Compound  Symmetry  Method  max. clamped EO coefficient r_ij [pm/V]  Maximum ratio of clamped n³r to the dielectric constant in the field direction [pm/V]  Constant-strain EO figure of merit n³r in the most favorable direction [pm/V]
K5Na3Ta5Nb3O24  P1  at 0 K, r2SCAN  68.62  9.28  720.7